Calculated properties

tetragonal HfZr2Ru3 (P4/mmm)
functional: r²SCAN
energy above the convex hull: 1 meV atom⁻¹
E_coh per atom: 6.87 eV/atom
electronic DOS g(EF): 0.22 per eV per atom
bare Sommerfeld coefficient: 3.18 mJ/(mol K²)
crystal density: 10.71 g/cc
ΔEf with SOC: -0.769 eV/atom

hexagonal SrCa2Ga6 (P6/mmm)
functional: r²SCAN
energy above the convex hull: 20 meV atom⁻¹
E_coh per atom: 3.14 eV/atom
electronic DOS g(EF): 0.41 per eV per atom
bare Sommerfeld coefficient: 8.55 mJ/(mol K²)
crystal density: 4.53 g/cc

orthorhombic PdCuAg14 (Amm2)
functional: r²SCAN
energy above the convex hull: 30 meV atom⁻¹
E_coh per atom: 3.00 eV/atom
electronic DOS g(EF): 0.30 per eV per atom
bare Sommerfeld coefficient: 11.2 mJ/(mol K²)
crystal density: 10.38 g/cc

monoclinic K2PuZrTe4 (P2/m)
functional: r2SCAN+rVV10
energy above the convex hull: 16 meV atom⁻¹
E_coh per atom: 4.00 eV/atom
electronic DOS g(EF): 0.47 per eV per atom
bare Sommerfeld coefficient: 8.80 mJ/(mol K²)
crystal density: 5.67 g/cc
ΔEf with SOC: -1.285 eV/atom

orthorhombic Ba2Pd2Ge (Fdd2)
functional: r²SCAN
energy above the convex hull: 19 meV atom⁻¹
E_coh per atom: 3.94 eV/atom
electronic DOS g(EF): 0.07 per eV per atom
bare Sommerfeld coefficient: 0.90 mJ/(mol K²)
crystal density: 7.08 g/cc

tetragonal WMn2Ni9 (P4/mmm)
functional: r²SCAN
energy above the convex hull: 18 meV atom⁻¹
E_coh per atom: 4.83 eV/atom
electronic DOS g(EF): 0.55 per eV per atom
bare Sommerfeld coefficient: 15.5 mJ/(mol K²)
crystal density: 10 g/cc
ΔEf with SOC: -0.138 eV/atom

tetragonal LaCo2SiP (I4mm)
functional: r²SCAN
energy above the convex hull: 83 meV atom⁻¹
E_coh per atom: 5.13 eV/atom
electronic DOS g(EF): 0.49 per eV per atom
bare Sommerfeld coefficient: 5.80 mJ/(mol K²)
crystal density: 6.65 g/cc

monoclinic MnAg2Au6 (C2/m)
functional: r²SCAN
energy above the convex hull: 6 meV atom⁻¹
E_coh per atom: 3.42 eV/atom
electronic DOS g(EF): 0.27 per eV per atom
bare Sommerfeld coefficient: 5.85 mJ/(mol K²)
crystal density: 15.56 g/cc
ΔEf with SOC: -0.144 eV/atom

monoclinic Ti3Ni3PdAs4 (Pm)
functional: r²SCAN
energy above the convex hull: 9 meV atom⁻¹
E_coh per atom: 4.71 eV/atom
electronic DOS g(EF): 0.17 per eV per atom
bare Sommerfeld coefficient: 4.4 mJ/(mol K²)
crystal density: 7.25 g/cc

YMgPdZn (F-43m)
functional: r²SCAN
energy above the convex hull: 64 meV atom⁻¹
E_coh per atom: 3.40 eV/atom
electronic DOS g(EF): 0.56 per eV per atom
bare Sommerfeld coefficient: 5.24 mJ/(mol K²)
crystal density: 6.12 g/cc

orthorhombic Y5Rh5Ga (Cmcm)
functional: r²SCAN
energy above the convex hull: 37 meV atom⁻¹
E_coh per atom: 5.46 eV/atom
electronic DOS g(EF): 0.50 per eV per atom
bare Sommerfeld coefficient: 13.0 mJ/(mol K²)
crystal density: 7.48 g/cc

trigonal SrYPt2P2 (P-3m1)
functional: r²SCAN
energy above the convex hull: 0.0 meV atom⁻¹
E_coh per atom: 5.41 eV/atom
electronic DOS g(EF): 0.18 per eV per atom
bare Sommerfeld coefficient: 2.52 mJ/(mol K²)
crystal density: 8.50 g/cc
ΔEf with SOC: -1.383 eV/atom

Zn3Ga4Al2 (P3m1)
functional: r²SCAN
energy above the convex hull: 126 meV atom⁻¹
E_coh per atom: 2.42 eV/atom
electronic DOS g(EF): 0.34 per eV per atom
bare Sommerfeld coefficient: 7.29 mJ/(mol K²)
crystal density: 5.90 g/cc

rhombohedral FePt4 (R-3m)
functional: r²SCAN
energy above the convex hull: 112 meV atom⁻¹
E_coh per atom: 5.62 eV/atom
electronic DOS g(EF): 0.94 per eV per atom
bare Sommerfeld coefficient: 11.05 mJ/(mol K²)
crystal density: 18.76 g/cc
ΔEf with SOC: -0.129 eV/atom

Au5Zn3In (P63/mcm)
functional: r²SCAN
energy above the convex hull: 85 meV atom⁻¹
E_coh per atom: 2.80 eV/atom
electronic DOS g(EF): 0.20 per eV per atom
bare Sommerfeld coefficient: 4.32 mJ/(mol K²)
crystal density: 14.09 g/cc
ΔEf with SOC: -0.143 eV/atom

ErAs (Fm-3m)
functional: r²SCAN
energy above the convex hull: 0.0 meV atom⁻¹
electronic DOS g(EF): 0.08 per eV per atom
bare Sommerfeld coefficient: 0.38 mJ/(mol K²)
crystal density: 8.48 g/cc

rhombohedral Au6Zn8Ge (R-3)
functional: r²SCAN
energy above the convex hull: 44 meV atom⁻¹
E_coh per atom: 2.57 eV/atom
electronic DOS g(EF): 0.25 per eV per atom
bare Sommerfeld coefficient: 8.7 mJ/(mol K²)
crystal density: 11.34 g/cc
ΔEf with SOC: -0.173 eV/atom

orthorhombic Fe6NiRh5 (Immm)
functional: r²SCAN
energy above the convex hull: 41 meV atom⁻¹
E_coh per atom: 5.17 eV/atom
electronic DOS g(EF): 0.85 per eV per atom
bare Sommerfeld coefficient: 24.0 mJ/(mol K²)
crystal density: 9.58 g/cc

orthorhombic Ag3Au8In2 (Cmmm)
functional: r²SCAN
energy above the convex hull: 52 meV atom⁻¹
E_coh per atom: 3.22 eV/atom
electronic DOS g(EF): 0.29 per eV per atom
bare Sommerfeld coefficient: 9.0 mJ/(mol K²)
crystal density: 13.57 g/cc
ΔEf with SOC: -0.084 eV/atom

LaAgSi (P-6m2)
functional: r²SCAN
energy above the convex hull: 42 meV atom⁻¹
E_coh per atom: 4.40 eV/atom
electronic DOS g(EF): 0.50 per eV per atom
bare Sommerfeld coefficient: 3.54 mJ/(mol K²)
crystal density: 6.39 g/cc

Ti6Al2P (P-62m)
functional: r²SCAN
energy above the convex hull: 19 meV atom⁻¹
E_coh per atom: 4.90 eV/atom
electronic DOS g(EF): 0.61 per eV per atom
bare Sommerfeld coefficient: 12.96 mJ/(mol K²)
crystal density: 4.24 g/cc

orthorhombic VWCoIr (Pmmm)
functional: r²SCAN
energy above the convex hull: 117 meV atom⁻¹
E_coh per atom: 6.31 eV/atom
electronic DOS g(EF): 0.75 per eV per atom
bare Sommerfeld coefficient: 7.12 mJ/(mol K²)
crystal density: 15.11 g/cc
ΔEf with SOC: -0.187 eV/atom

trigonal LaYAg2Sn2 (P3m1)
functional: r²SCAN
energy above the convex hull: 1 meV atom⁻¹
E_coh per atom: 4.08 eV/atom
electronic DOS g(EF): 0.12 per eV per atom
bare Sommerfeld coefficient: 1.68 mJ/(mol K²)
crystal density: 7.45 g/cc
ΔEf with SOC: -0.696 eV/atom

L10 TiGa
functional: r²SCAN
energy above the convex hull: 0.0 meV atom⁻¹
E_coh per atom: 4.29 eV/atom
electronic DOS g(EF): 0.61 per eV per atom
bare Sommerfeld coefficient: 2.88 mJ/(mol K²)
crystal density: 6.33 g/cc